* 6H-perovskite Ba₃TiIr₂O₉: r2SCAN meta-GGA C_v(50 K) 63 J/(mol K), C_v(100 K) 147 J/(mol K), C_v(200 K) 255 J/(mol K), C_v(298 K) 306 J/(mol K), C_v(600 K) 354 J/(mol K), C_v(1000 K) 366 J/(mol K)
* MgZn₂S₃ [Imm2]: r2SCAN meta-GGA C_v(50 K) 31.8 J/(mol K), C_v(100 K) 72.6 J/(mol K), C_v(200 K) 117.6 J/(mol K), C_v(298 K) 133.8 J/(mol K), C_v(600 K) 145.2 J/(mol K), C_v(1000 K) 148.2 J/(mol K)
* Nb₁₀Si₆C [P-31m]: r2SCAN meta-GGA C_v(50 K) 51 J/(mol K), C_v(100 K) 178 J/(mol K), C_v(200 K) 314 J/(mol K), C_v(298 K) 366 J/(mol K), C_v(600 K) 408 J/(mol K), C_v(1000 K) 418 J/(mol K)
* Sr₂Nb₂O₇ (strontium pyroniobate) [C2/m]: r2SCAN meta-GGA C_v(50 K) 48 J/(mol K), C_v(100 K) 109 J/(mol K), C_v(200 K) 179 J/(mol K), C_v(298 K) 214 J/(mol K), C_v(600 K) 254 J/(mol K), C_v(1000 K) 266 J/(mol K); vs measured: Sr2Nb2O7 (Cmc21): heat capacity 216.6 J/(mol K) (298.15 K)
* ScNbO₄ (scandium niobate) [C2/m]: r2SCAN meta-GGA C_v(50 K) 12.0 J/(mol K), C_v(100 K) 42.6 J/(mol K), C_v(200 K) 88.2 J/(mol K), C_v(298 K) 112.2 J/(mol K), C_v(600 K) 137.4 J/(mol K), C_v(1000 K) 145.2 J/(mol K)
* BaPdIrO₆ [P312]: r2SCAN meta-GGA C_v(50 K) 36.0 J/(mol K), C_v(100 K) 74.7 J/(mol K), C_v(200 K) 134.1 J/(mol K), C_v(298 K) 170.1 J/(mol K), C_v(600 K) 207.9 J/(mol K), C_v(1000 K) 217.8 J/(mol K)
* Nb₂O₃ (niobium(III) oxide) [R-3]: r2SCAN meta-GGA C_v(50 K) 8.0 J/(mol K), C_v(100 K) 32.5 J/(mol K), C_v(200 K) 75.0 J/(mol K), C_v(298 K) 96.0 J/(mol K), C_v(600 K) 116.0 J/(mol K), C_v(1000 K) 121.5 J/(mol K)
* BaSrMgAs₂ [Cmc2₁]: r2SCAN+rVV10 C_v(50 K) 48.0 J/(mol K), C_v(100 K) 89.5 J/(mol K), C_v(200 K) 113.5 J/(mol K), C_v(298 K) 119.5 J/(mol K), C_v(600 K) 123.5 J/(mol K), C_v(1000 K) 124.0 J/(mol K)